Calculated properties

According to r²SCAN with spin–orbit coupling, electrons in skippenite (Bi2TeSe2) (remark: The undoped crystal's own electrons and holes change the coefficient by 10 μV/K or more up to 10¹⁸ per cm³ at 300 K, up to 10¹⁹ at 600 K and up to 10²⁰ at 900 K, and the second set's often at heavier doping and lower temperature too. Those values hang on the gap, and on giving electrons and holes the same relaxation time. r2SCAN usually makes a gap too narrow. HSE06 gives these bands a gap of 0.19 eV) has a peak thermoelectric power factor per relaxation time at room temperature for a thermopower magnitude of 100 μV/K or more of 1.7 ×10¹⁰ W/(m K² s), a peak thermoelectric power factor per relaxation time at 600 K for a thermopower magnitude of 100 μV/K or more of 6.3 ×10¹⁰ W/(m K² s) and a peak thermoelectric power factor per relaxation time at 900 K for a thermopower magnitude of 100 μV/K or more of 14 ×10¹⁰ W/(m K² s). At the r²SCAN with HSE06 band edges level, interstitial H (H_i) in Dy2OS2 [Pnma, #62] (remark: 4f levels left out) shows a (+/-) level relative to the valence band maximum of 2.03 eV and a (+/-) level's depth below the conduction band minimum of 1.10 eV. At the r²SCAN level, the Ag3In8Ga (111) surface [I4/mmm, #139] shows a surface energy σ of 0.60 J/m^2. At the r²SCAN+U+rVV10 level, ZnMn2Cl6 [C2/c] shows an electron effective mass at 20° from the normal to the ab plane of 3.0 mₑ, an electron effective mass at 2° from [10−1] of 3.8 mₑ and an electron effective mass m_e* along the b direction of 9.9 mₑ.